Computed values

When a cobalt-on-hafnium substitution in hexagonal K2HfH6 [P-62m] is calculated with hybrid DFT (HSE06) (remark: further charges may be stable), the (+3/+2) charge transition level above the VBM is 0.52 eV, the (+3/+2) charge transition level below the CBM is 4.36 eV, the (+2/+1) charge transition level above the VBM is 1.09 eV, the (+2/+1) charge transition level below the CBM is 3.79 eV, the (+1/0) charge transition level above the VBM is 2.79 eV and the (+1/0) charge transition level below the CBM is 2.10 eV.
When a native aluminum interstitial in tetragonal ordered In0.5Al0.5Sb [P-4m2] is calculated with hybrid DFT (HSE06) (remark: further charges may be stable), the (+1/0) charge transition level above the VBM is 1.26 eV and the (+1/0) charge transition level below the CBM is 0.00 eV.
We ran hybrid DFT (HSE06) on a promethium-on-cadmium substitution in monoclinic Cu2CdGeTeS3 [Cm] (remark: 4f levels left out) and found that its (+1/0) charge transition level above the VBM is 1.19 eV and its (+1/0) charge transition level below the CBM is 0.01 eV.
We ran PBE0 on the magnesium vacancy in MgO and found that its (+2/+1) charge transition level above the VBM is 0.40 eV, its (+1/0) charge transition level above the VBM is 0.70 eV, its (0/-1) charge transition level above the VBM is 1.13 eV and its (-1/-2) charge transition level above the VBM is 1.43 eV.
When an indium-on-cadmium substitution in cubic ordered Cd0.75Zn0.25Te [P-43m] is calculated with DD-RSH-CAM (remark: further charges may be stable), the (+1/-1) charge transition level above the VBM is 2.10 eV and the (+1/-1) charge transition level below the CBM is 0.02 eV.
When the aluminum vacancy in 2H delafossite AgAlO2 is calculated with hybrid DFT (HSE06), the (-1/-2) charge transition level above the VBM is 0.83 eV, the (-1/-2) charge transition level below the CBM is 2.01 eV, the (-2/-3) charge transition level above the VBM is 1.43 eV and the (-2/-3) charge transition level below the CBM is 1.42 eV.
We ran PBE0 on a nitrogen-on-oxygen substitution adjacent to an yttrium-on-aluminum substitution in sapphire (Al2O3) (remark: N_O–Y_Al(+4) may not be converged; the host may rearrange around N_O–Y_Al(+3); the host may rearrange around N_O–Y_Al(+4)) and found that its (+4/+3) charge transition level above the VBM is 0.84 eV.
We ran r2SCAN with HSE06 band edges on F on S's site in AuInS [P21/c] and found that its (+1/0) charge transition level above the VBM is 1.37 eV and its (+1/0) charge transition level below the CBM is 0.02 eV.